DFT results

Ge(SeO3)2 in P21/c, interstitial Li atom (Li_{i}), at the allowed chemical potentials that minimize its formation energy | r²SCAN with HSE06 band edges (remark: further charges may be stable) | formation energy ΔE_f with the Fermi level at the center of the bandgap 0.92 eV
Ti5Ir4Zn in P4/mmm | r2SCAN | volume-normalized absorption cross section of a small nanosphere in water (400–700 nm) 11 μm²/μm³ | volume-normalized absorption cross section of a small nanosphere in water (700–1350 nm) 6.3 μm²/μm³
the interface of ZrSi(001) on Si(111) | r2SCAN (remark: an idealized interface; this method failed its lab check) | electron injection barrier at the contact 0.17 eV | SBH for holes 0.61 eV
ZrNbCu in P4/nmm | r2SCAN | L* (CIELAB colour) 79 | CIE a* 0.00 | CIELAB yellow-blue coordinate b* 0.00 | CIELAB chroma 0.00
Ca2AsI in R-3m | r²SCAN with spin–orbit coupling | Seebeck coefficient α at 900 K without doping -748 μV K⁻¹
Sn0.69Si0.23In0.08O1.96 glass | r²SCAN+rVV10 (remark: a learned potential made the glass) | Cahill-Pohl lower limit to the thermal conductivity at 300 K 0.89 W m⁻¹ K⁻¹ | Cahill–Pohl κ_min(T → ∞) 0.98 W m⁻¹ K⁻¹ | P-wave velocity V_P 4.78 km/s | v_T 2.53 km/s
baddeleyite (ZrO2), Ta–N complex (Ta_{Zr}–N_{O}) | r2SCAN | ΔE relative to the closest pair (lowest found, q = 0, d = 3.88 Å) 0.32 eV | ΔE relative to the closest pair (lowest found, q = 0, d = 4.05 Å) 0.33 eV | ΔE relative to the closest pair (lowest found, q = 0, d = 4.27 Å) 0.33 eV | ΔE relative to the closest pair (lowest found, q = 0, d = 4.4 Å) 0.34 eV | ΔE relative to the closest pair (lowest found, q = 0, d = 4.47 Å) 0.32 eV | ΔE relative to the closest pair (lowest found, q = 0, d = 4.52 Å) 0.26 eV
Y2OS2 in Cmc21 | rVV10 | softest optical mode frequency at q = 0 (negative if unstable) 102.9 cm-1